First-principles data

YClAt2 (R3m) / TASK / electron effective mass m* 0.95 m_0
BaSrMg2 (P4/mmm) / r2SCAN / bulk elastic modulus 18 GPa